DFT results

formula & space group & system & theory & remark & result \\
\hline
Ga3O3(PO4) & R3m & hole carriers & HSE06+SOC & - & S (600 K, doping 1e+18 cm⁻³) 825 μV/K; S (600 K, doping 1e+19 cm⁻³) 626 μV/K; S (600 K, doping 1e+20 cm⁻³) 428 μV/K; S (600 K, doping 1e+21 cm⁻³) 233 μV/K \\
B2 SrO & - & hole carriers & HSE06+SOC & - & S (600 K, doping 1e+18 cm⁻³) 768 μV/K; S (600 K, doping 1e+19 cm⁻³) 570 μV/K; S (600 K, doping 1e+20 cm⁻³) 374 μV/K; S (600 K, doping 1e+21 cm⁻³) 197 μV/K \\
GaSnF5 & C2/c & free carriers (electrons) & HSE06+SOC & - & S (600 K, doping 1e+18 cm⁻³) -613 μV/K; S (600 K, doping 1e+19 cm⁻³) -416 μV/K; S (600 K, doping 1e+20 cm⁻³) -227 μV/K; S (600 K, doping 1e+21 cm⁻³) -97 μV/K \\
Al(IO3)3 & P63 & free carriers (electrons) & HSE06+SOC & - & S (600 K, doping 1e+18 cm⁻³) -632 μV/K; S (600 K, doping 1e+19 cm⁻³) -435 μV/K; S (600 K, doping 1e+20 cm⁻³) -247 μV/K; S (600 K, doping 1e+21 cm⁻³) -99 μV/K \\
ordered Sb2Te1.5Se1.5 & Cm & hole carriers & HSE06+SOC & - & S (600 K, doping 1e+18 cm⁻³) 60 μV/K; S (600 K, doping 1e+19 cm⁻³) 192 μV/K; S (600 K, doping 1e+20 cm⁻³) 167 μV/K; S (600 K, doping 1e+21 cm⁻³) 50 μV/K \\
Ca3Ni7B2 & R-3m & free carriers (electrons) & r2SCAN+SOC & The undoped crystal's own electrons and holes change the coefficient by 10 μV/K or more up to 10²¹ per cm³ at 300 K, up to 10²¹ at 600 K and up to 10²¹ at 900 K, and the second set's often at heavier doping and lower temperature too. Those values hang on the overlap, and on giving electrons and holes the same relaxation time. r2SCAN can close a real gap. HSE06 gives these bands no gap & S (600 K, doping 1e+18 cm⁻³) -24 μV/K; S (600 K, doping 1e+19 cm⁻³) -24 μV/K; S (600 K, doping 1e+20 cm⁻³) -26 μV/K; S (600 K, doping 1e+21 cm⁻³) -32 μV/K \\
RhSnSbO6 & P42nm & electrons & HSE06+SOC & - & S (600 K, doping 1e+18 cm⁻³) -460 μV/K; S (600 K, doping 1e+19 cm⁻³) -270 μV/K; S (600 K, doping 1e+20 cm⁻³) -131 μV/K; S (600 K, doping 1e+21 cm⁻³) -70 μV/K \\
cubic perovskite CaTiO3 & - & hole carriers & HSE06+SOC & - & S (600 K, doping 1e+18 cm⁻³) 794 μV/K; S (600 K, doping 1e+19 cm⁻³) 596 μV/K; S (600 K, doping 1e+20 cm⁻³) 398 μV/K; S (600 K, doping 1e+21 cm⁻³) 206 μV/K \\
SrCaGe & Pnma & electrons & HSE06+SOC & - & S (600 K, doping 1e+18 cm⁻³) -458 μV/K; S (600 K, doping 1e+19 cm⁻³) -265 μV/K; S (600 K, doping 1e+20 cm⁻³) -115 μV/K; S (600 K, doping 1e+21 cm⁻³) -73 μV/K \\
ZnGeSe2 & P3m1 & holes & r2SCAN+SOC & - & S (600 K, doping 1e+18 cm⁻³) 630 μV/K; S (600 K, doping 1e+19 cm⁻³) 433 μV/K; S (600 K, doping 1e+20 cm⁻³) 242 μV/K; S (600 K, doping 1e+21 cm⁻³) 88 μV/K \\
In2Te3 & I41md & hole carriers & r2SCAN+SOC & - & S (600 K, doping 1e+18 cm⁻³) 522 μV/K; S (600 K, doping 1e+19 cm⁻³) 329 μV/K; S (600 K, doping 1e+20 cm⁻³) 170 μV/K; S (600 K, doping 1e+21 cm⁻³) 71 μV/K \\
SrAg6F8 & R-3 & free carriers (electrons) & r2SCAN+SOC & The undoped crystal's own electrons and holes change the coefficient by 10 μV/K or more up to 10¹⁸ per cm³ at 900 K, and the second set's often at heavier doping and lower temperature too. Those values hang on the gap, and on giving electrons and holes the same relaxation time. r2SCAN usually makes a gap too narrow. HSE06 gives these bands a gap of 2.39 eV & S (600 K, doping 1e+18 cm⁻³) -523 μV/K; S (600 K, doping 1e+19 cm⁻³) -327 μV/K; S (600 K, doping 1e+20 cm⁻³) -147 μV/K \\
orthorhombic perovskite CaZrO3 & - & free carriers (electrons) & r2SCAN+SOC & - & S (600 K, doping 1e+18 cm⁻³) -651 μV/K; S (600 K, doping 1e+19 cm⁻³) -455 μV/K; S (600 K, doping 1e+20 cm⁻³) -274 μV/K; S (600 K, doping 1e+21 cm⁻³) -143 μV/K \\
BaYF5 & C2/c & hole carriers & HSE06+SOC & The holes are so heavy that they may hop rather than move in bands, which the calculation assumes & S (600 K, doping 1e+18 cm⁻³) 817 μV/K; S (600 K, doping 1e+19 cm⁻³) 618 μV/K; S (600 K, doping 1e+20 cm⁻³) 421 μV/K; S (600 K, doping 1e+21 cm⁻³) 231 μV/K \\
Sc6MoO12 & R-3 & holes & HSE06+SOC & - & S (600 K, doping 1e+18 cm⁻³) 774 μV/K; S (600 K, doping 1e+19 cm⁻³) 576 μV/K; S (600 K, doping 1e+20 cm⁻³) 380 μV/K; S (600 K, doping 1e+21 cm⁻³) 194 μV/K \\
Cs2AgNbS4 & Fddd & free carriers (electrons) & HSE06+SOC & - & S (600 K, doping 1e+18 cm⁻³) -747 μV/K; S (600 K, doping 1e+19 cm⁻³) -549 μV/K; S (600 K, doping 1e+20 cm⁻³) -351 μV/K; S (600 K, doping 1e+21 cm⁻³) -157 μV/K \\